Simulation summary

r2SCAN predicts that rhombohedral BaMg₂Zn [R3m] has a net moment of 0.1 μB/atom.
r2SCAN predicts that monoclinic CuAs₂ [P2₁/c] has an energy above hull of 4 meV/atom, a cohesive energy of 3.22 eV/atom and a density of 6.08 g/cm³. In experiments on it, the density is 5.97 g/cm³ (paxite, calculated from X-ray cell).